| Formula | Symmetry | Method | RPA surface energy [J m-2] |
|---|---|---|---|
| Ta4Ni3 | P6/mmm | RPA on RPBE's orbitals, for r2SCAN's lowest face | 2.59 |